Within r2SCAN+U, double perovskite Ca2FeWO6 is found to have a net spin moment of 0.00 μ_B/atom.
monoclinic PdVSe4 (palladium vanadium selenide) (C2/m) was studied in r2SCAN+rVV10, where its net spin moment equals 0.00 μ_B/atom.